DFT results

1. LaNiAgAl5 (space group Imm2): r²SCAN unit cell volume 291.2 Å³, number of atoms in the cell 16
2. Mn₄O₇ (space group R3̄): r2SCAN+U unit cell volume (hexagonal axes) 737.9 Å³, number of formula units Z 6
3. Ni₃PtPd₃Al (space group C2/c): PET-OMat-S (machine-learned potential) unit cell volume (32 atoms) 431.4 Å³
4. Ta₂O₅ (space group Pmmn): GGA-PBEsol unit cell volume 193.5 Å³, number of formula units Z 2
5. Ag₅In (space group P6̄m2): optPBE-vdW unit cell volume (6 atoms) 115.3 Å³, volume per atom 19.22 Å³
6. MgCNi3 (space group Pm-3m): GGA-PBEsol unit cell volume (5 atoms) 53.85 Å³, volume per atom 10.77 Å³
7. TiTaWAl (space group P4mm): GGA-PBEsol unit cell volume 64.53 Å³, number of atoms in the cell 4, volume per atom 16.13 Å³
8. layered LiCoO₂: GGA-PBE unit cell volume (hexagonal axes) 98.39 Å³, number of formula units Z 3, volume per atom 8.199 Å³
9. FeSc3N (space group Pm-3m): LDA unit cell volume 77.15 Å³, number of formula units Z 1
10. La₂SbSe (space group P4/mmm): PET-OMat-S (machine-learned potential) unit cell volume 127.6 Å³, number of formula units Z 1, volume per atom 31.89 Å³
11. SrGeS₃ (space group Pm3̄m): HSE unit cell volume 108.4 Å³, number of atoms in the cell 5
12. InGaNAs (space group R3m): GGA-PBE unit cell volume (hexagonal axes) 236.2 Å³, number of formula units Z 3
13. Ca₃Ga₃SnGe₂H₃ (space group R3): PET-OMAD-S (machine-learned potential) unit cell volume (hexagonal axes, 36 atoms) 640.2 Å³
14. β-CoAl: EAM (force field) unit cell volume 26.15 Å³, number of atoms in the cell 2
15. Ba₂UCdO₆ (space group Fm3̄m): r²SCAN unit cell volume 647.5 Å³, number of atoms in the cell 40, volume per atom 16.19 Å³
16. Y₂Mn₂ReNiSi₄ (space group I4̄): r²SCAN unit cell volume 651.9 Å³, number of formula units Z 4
17. lonsdaleite (C) (space group P6₃/mmc): r²SCAN unit cell volume (4 atoms) 22.62 Å³
18. C40 VSi₂ (space group P6₄22): r2SCAN0 unit cell volume 109.8 Å³, number of formula units Z 3
19. AgAu₄SbSn₂ (space group Pmm2): PET-MAD-S 1.6 (machine-learned potential) (remark: doubtful: it relaxed to a cell whose proportions differ from the given one's by over 8%) unit cell volume 176.4 Å³, number of formula units Z 1
20. YSO (space group P1): GGA-PBEsol unit cell volume (Z = 4) 208.3 Å³
21. LiSnSb (space group Cmc2₁): PET-OMat-S (machine-learned potential) unit cell volume 314.1 Å³, number of atoms in the cell 12, volume per atom 26.17 Å³
22. Ti5S8 (space group C2/m): SevenNet-0 (machine-learned potential) unit cell volume (Z = 2) 474.0 Å³
23. Ta₁₅Nb (space group Cmmm): r²SCAN unit cell volume 577.6 Å³, number of formula units Z 2
24. rock salt InN: SCAN unit cell volume 100.3 Å³, number of formula units Z 4